Simulation summary

cubic HfP2O7 (Pa-3, No. 205) by DFT (r2SCAN) -> formation energy relative to the convex hull 18 meV atom⁻¹, cohesive energy 6.17 eV atom⁻¹, mass per unit volume 3.91 g/cm3, formation energy with SOC -2.866 eV atom⁻¹ [measured: density 4.278 g/cm³ (X-ray)]